Simulation summary

Q: What does r²SCAN give for Mg2AgAu2 in P4/mbm?
A: The plasma frequency is 6.90 eV, the Fermi velocity vF (rms) is 10.6 ×10⁵ m/s, the product of electrical resistivity ρ and carrier mean free path λ is 11.6 ×10⁻¹⁶ Ω m², the lowest plasma frequency ωp is 6.80 eV, the maximum plasma energy ħω_p is 7.10 eV and the resistivity–mean free path product along the best axis is 10.8 ×10⁻¹⁶ Ω m².

Q: What does G0W0 from r²SCAN (with r²SCAN's spin-orbit coupling added) give for Y4Ga2O9 in P21/c?
A: The calculated smallest direct gap from G0W0 with spin-orbit coupling is 6.03 eV and the calculated Eg,dir − Eg (G0W0+SOC) is 0.00 eV.

Task: estimate the HSE06 result for PbAc2Br8 in C2/m.
Answer: calculated E_gap 4.0 eV

Q: What does r²SCAN give for MgCu4Si2 in R-3m?
A: The Cu 3d orbital occupancy per atom is 9.7, the DOS-weighted average of E − EF over occupied Cu 3d states is -3.64 eV, the Si 3p orbital occupancy per atom is 3.8 and the DOS-weighted average of E − EF over occupied Si 3p states is -3.80 eV.

Q: What does r²SCAN+U+rVV10 shifted to the HSE06 gap give for RbCoSeCl6 in P1?
A: The calculated onset energy in excess of the band gap Eg is 0.12 eV, the energy at which direct absorption first reaches 10 per micrometre is 1.74 eV and the ideal PCE at 0.5 μm absorber thickness (direct transitions only) is 18.3 %.

Task: estimate the r²SCAN+U result for BaCuZn2F8 in P-1.
Answer: Ba 5p orbital occupancy per atom 6.0, VBM-referenced center of mass of the occupied Ba 5p partial DOS -9.76 eV, Cu 3d orbital occupancy per atom 9.1, VBM-referenced center of mass of the occupied Cu 3d partial DOS -2.81 eV, Zn 3d orbital occupancy per atom 9.9 and VBM-referenced center of mass of the occupied Zn 3d partial DOS -3.45 eV

Task: estimate the PBEsol result for Nb5Tl2Te2 in P4/mmm.
Answer: density 9.44 g cm⁻³ and N(EF) 0.77 per eV per atom

Q: What does r²SCAN+rVV10 with HSE06 band edges give for C2/m CuAl(001) on Pm-3m Ca3PN(110) (remark: this method failed a lab check: a barrier's change between two metals on one substrate)?
A: The Schottky barrier height for electrons is 1.33 eV and the Schottky barrier height for holes is 0.290 eV.